Simulation summary

Compound  Symmetry  Case  Functional  Result
Sc2S3  C2/m  -  r2SCAN with spin–orbit coupling  Seebeck coefficient S (undoped, DOS scattering, 600 K) -228 μV/K; Seebeck coefficient S (undoped, DOS scattering, 900 K) -208 μV/K
C4SiTaTi2  P3m1, No. 156  at 4.5 GPa  HSE  minimum optical phonon frequency ω_min at the Γ point (imaginary modes negative) 93.57 1/cm